At the r2SCAN meta-GGA level, LiMn3Co3P4 in P-6m2 shows a net magnetic moment of 0.00 μB/formula unit.
According to r2SCAN meta-GGA, Mg2Co3As in R-3m (remark: other calculations of this phase find no net moment) has a total magnetic moment per formula unit of 2.38 μB.
At the HSE06 hybrid DFT level, Fe2Ni5 in C2/c shows a magnetic moment of 10.28 μB per formula unit.
According to r2SCAN meta-GGA, Ca6Zn2O in P21/c has a total magnetization per formula unit of 0.07 μB.